{"compound": "TaAu", "space_group": "P4/nmm", "system": "-2.4% uniaxial strain along [100]", "method": "MN12-L", "near-Fermi-level density of states (DOS, window half-width ≈ 0.2 eV) [states/eV per atom]": 0.756, "avg. Fermi velocity v_F [10⁵ m/s]": 5.215}